DFT results

carbon diselenide (P3̄m1, no. 164)
functional: rVV10
unit cell volume (Z = 1): 52.89 Å³
volume per atom: 17.63 Å³

Mg2ScTa (Pmm2)
functional: MACE-MPA-0 (machine-learned potential)
unit cell volume: 82.32 Å³
number of formula units Z: 1
volume per atom: 20.58 Å³

NiBaPF (P4/nmm, no. 129)
functional: BEEF-vdW
unit cell volume: 154.7 Å³
number of formula units Z: 2
volume per atom: 19.34 Å³

zinc monoselenide (P6₃mc, no. 186)
functional: GGA-PBEsol
unit cell volume (Z = 10): 447.0 Å³

MoCu₂Se₄ (C2, no. 5)
functional: rev-vdW-DF2
remark: doubtful: it relaxed to a cell whose proportions differ from the given one's by over 8%
unit cell volume: 318.2 Å³
number of atoms in the cell: 14

SnRu₃Hf₂ (P3̄m1, no. 164)
functional: HSE
unit cell volume (Z = 1): 98.88 Å³

Cs₃TeO₄F (P4̄3m, no. 215)
functional: r2SCAN+D4
unit cell volume: 233.3 Å³
number of formula units Z: 1

TaZnGaSi (I-4m2)
functional: HISS
unit cell volume (8 atoms): 118.4 Å³

In₂Rh₂Ca (P4/mbm, no. 127)
functional: r²SCAN
unit cell volume: 190.4 Å³
number of atoms in the cell: 10

Au₂SrAs₂ (P4/nmm, no. 129)
functional: GGA-PBE
unit cell volume (10 atoms): 227.1 Å³

WO3 (P21/c)
functional: WC
unit cell volume (16 atoms): 214.9 Å³

ordered In₀.₅Al₀.₅P (I4̄2d, no. 122)
functional: LDA
unit cell volume: 355.0 Å³
number of atoms in the cell: 16
volume per atom: 22.19 Å³

Al₃AgNiPtZr₃ (P6̄, no. 174)
functional: HSE
unit cell volume: 156.5 Å³
number of formula units Z: 1

CaEuRu4P4 (P4/mmm)
functional: r²SCAN
unit cell volume (10 atoms): 167.4 Å³

NbScBa₂O₆ (P4/mmm, no. 123)
functional: GGA-PBEsol
unit cell volume: 139.0 Å³
number of formula units Z: 1

yttrium iron garnet (Ia3̄d, no. 230)
functional: HSE06+D3
unit cell volume: 1854 Å³
number of formula units Z: 8

Al₇P₂AsSb₄ (R3m, no. 160)
functional: r²SCAN
unit cell volume (hexagonal axes, 42 atoms): 1085 Å³
volume per atom: 25.82 Å³

GaAuS₂ (P3̄m1, no. 164)
functional: r²SCAN
unit cell volume (Z = 1): 71.67 Å³

CaSr₄S₅ (I4/mmm, no. 139)
functional: r²SCAN
unit cell volume: 536.4 Å³
number of formula units Z: 2
volume per atom: 26.82 Å³

NaCl-type zirconium monophosphide
functional: GGA-PBE
unit cell volume: 147.9 Å³
number of formula units Z: 4

Ni₂CaLiP₂ (P3̄m1, no. 164)
functional: r²SCAN
unit cell volume (6 atoms): 85.68 Å³

zinc blende gallium(III) antimonide
functional: GGA-PBE
unit cell volume (Z = 4): 242.3 Å³

Zr₂Y₃N₄ (C2/m, no. 12)
functional: r²SCAN
unit cell volume: 275.6 Å³
number of formula units Z: 2

GaAl₂Zr₆C₃ (C2/m, no. 12)
functional: PET-OMAD-S (machine-learned potential)
unit cell volume: 402.0 Å³
number of atoms in the cell: 24

Co₂RhIr₃Al₄ (Amm2, no. 38)
functional: GGA-PBEsol
unit cell volume (Z = 2): 254.0 Å³
volume per atom: 12.70 Å³

Pd₂SrSiP (I4mm, no. 107)
functional: MS1
unit cell volume (Z = 2): 179.0 Å³

KAlBiH (P3m1)
functional: HSE
unit cell volume: 106.6 Å³
number of atoms in the cell: 4
volume per atom: 26.65 Å³

ReW₃MoS₉Te (Cm, no. 8)
functional: r2SCAN+D3(BJ)
unit cell volume: 566.7 Å³
number of atoms in the cell: 30

rhombohedral diantimony triselenide
functional: rev-vdW-DF2
unit cell volume (hexagonal axes, 15 atoms): 407.6 Å³

NiCo₂Ir₁₂ (I4/m, no. 87)
functional: GGA-PBEsol
unit cell volume: 402.2 Å³
number of formula units Z: 2

ScInF4 (C2/c)
functional: r²SCAN
unit cell volume: 387.1 Å³
number of atoms in the cell: 24
volume per atom: 16.13 Å³

In4PN3 (P-43m)
functional: PET-OMAD-S (machine-learned potential)
unit cell volume: 141.6 Å³
number of formula units Z: 1
volume per atom: 17.70 Å³